Calculated properties

RuVNb2 (P4/mmm) was studied in r2SCAN, where its states at the Fermi level equals 0.56 per eV per atom.
PbEu3N (Pm-3m) was studied in r2SCAN+rVV10, where its states at the Fermi level equals 1.89 per eV per atom.
GaZr4PN2 (P-6m2) was studied in r2SCAN, where its states at the Fermi level equals 0.30 per eV per atom.
Np2SrF11 (Ibam) was studied in r2SCAN+U, where its states at the Fermi level equals 0.41 per eV per atom.
Ag8Pd4Sr (I4/mmm) was studied in r2SCAN, where its states at the Fermi level equals 0.28 per eV per atom.
Within r2SCAN, GaNi8P2 (P-1) is found to have a states at the Fermi level of 0.60 per eV per atom.
Co3MnTi2 (P-3m1) was studied in r2SCAN, where its states at the Fermi level equals 0.33 per eV per atom.
PtBa2Si (R3m) was studied in r2SCAN+rVV10, where its states at the Fermi level equals 0.74 per eV per atom.
Zn2Pd4Ca3 (C2/m) was studied in r2SCAN, where its states at the Fermi level equals 0.37 per eV per atom.
Within r2SCAN, ordered Sr0.5Ca0.5Ag (P4/mmm) is found to have a states at the Fermi level of 0.77 per eV per atom.
Within r2SCAN, SnHfPt2 (Cmcm) is found to have a states at the Fermi level of 0.41 per eV per atom.
Ca2YAg2 (P4/mbm) was studied in r2SCAN, where its states at the Fermi level equals 0.53 per eV per atom.